rhombohedral Hf₂Ru₃Sb₂ [R3m, #160], holes by HSE06 + spin-orbit coupling -> peak relaxation-time-normalized power factor at room temperature 7.3 ×10¹⁰ W/(m K² s), peak relaxation-time-normalized power factor at 600 K 23 ×10¹⁰ W/(m K² s), peak relaxation-time-normalized power factor at 900 K 42 ×10¹⁰ W/(m K² s)
orthorhombic Ba₅Ti₄MoO₁₅ [Cmmm, #65] by hybrid DFT (HSE06) -> largest sphere-integrated Mo moment magnitude 1.01 μB
tetragonal MnSn₄Se₅ [I4, #79] by r2SCAN+rVV10 shifted to the HSE06 gap -> theoretical E_onset − E_g 0.14 eV, threshold energy for direct absorption of 10 per micrometer 1.32 eV, linear absorption coefficient (direct transitions, 589 nm) 54 per μm, limiting efficiency of a 0.5-micrometre-thick solar cell based on the direct absorption spectrum 18.8 %
YPd₃(100) [Pm3̄m]/GeTe(100) [Fm3̄m] stack by r2SCAN+rVV10 -> shortest nearest-neighbour distance across the interface 2.67 Å, interface dipole Δ 0.34 eV
Hf3CuN [Cmcm] by DFT (r2SCAN) -> modulus of rigidity 93 GPa, Young's modulus E 236 GPa
tetragonal HfPd₂Ag [I4/mmm, #139], cell parameters taken from HfPd₂Cu by DFT-PBEsol -> electronic DOS in a window of about ±0.2 eV centered on the Fermi energy 0.323 states/eV per atom, mean Fermi velocity ⟨v_F⟩ 6.025 10⁵ m/s
schreibersite (triiron phosphide) by DFT (r2SCAN) -> theoretical density 7.25 g/cm³, E_hull (compound itself excluded from the hull) -25 meV per atom, crystal binding energy relative to isolated atoms 4.61 eV/atom, density of states at the Fermi level 0.49 per eV per atom; vs measured: density 7.132 g/cm³ (X-ray)
Ti(0001) bonded to TiSi(210) (FeB structure) by r2SCAN+rVV10 (remark: this method failed its lab check) -> work of separation (WoS) 3.89 J/m2, effective work of adhesion min(W_sep, 2γ_metal) 3.89 J/m2, contact angle (CA) 52 °
orthorhombic C₅H₇Cl₂N₅O [Pnma, #62] by DFT (r2SCAN) -> r2SCAN band gap without spin-orbit coupling 3.58 eV
triclinic Cr₂Zr₂TiO₁₂ [P1̄, #2] by DFT (r2SCAN) -> modulus of rigidity 49 GPa, Young's modulus E 127 GPa
rhombohedral Cs₄SrSn₃Se₉ [R3, #146] by r2SCAN+rVV10 shifted to the HSE06 gap -> theoretical E_onset − E_g 0.11 eV, threshold energy for direct absorption of 10 per micrometer 2.96 eV, linear absorption coefficient (direct transitions, 589 nm) 0.00 per μm, limiting efficiency of a 0.5-micrometre-thick solar cell based on the direct absorption spectrum 8.3 %
trigonal V₁₄Cd₃C₇ [P3̄m1, #164] by DFT (r2SCAN) -> E_hull (compound itself excluded from the hull) 36 meV per atom, density of states at the Fermi level 0.45 per eV per atom
tetragonal Mo₃B₂ [P4/mbm, #127] by DFT (r2SCAN) -> ρ(300 K) for 8 nm × 8 nm wire (r2SCAN, SOC-corrected where applicable) 29.3 μΩ·cm, Drude transport lifetime τ_tr at room temperature 6.75 fs, electrical resistivity due to phonon scattering at 77 K in the Ziman approximation, using r2SCAN with any correction for spin-orbit interaction 2.14 μΩ·cm, r2SCAN plasma frequency 5.80 eV, d ln ρ_e-ph/dT at room temperature (r2SCAN, SOC-corrected where applicable) 0.406 % per K, ρ_max/ρ_min over directions (r2SCAN, SOC-corrected where applicable) 1.46
triclinic Li₃CuNb₄O₁₂ [P1, #1] by DFT (r2SCAN) -> formation energy from the elements -2.62 eV/atom
orthorhombic Na₂AuCoO₄ [Amm2, #38], Cl replacing O (5-fold site), 1 out of 16 by r2SCAN+rVV10 (remark: not the ground state) -> net spin magnetisation per cell 9 μB, highest spin magnetic moment among all atomic sites 2.491 μB
orthorhombic TiIrP [Pnma, #62] by DFT (r2SCAN) -> L* (CIELAB colour) 78, CIELAB a* 0.00, CIELAB b* 3, chroma (C*_ab) 3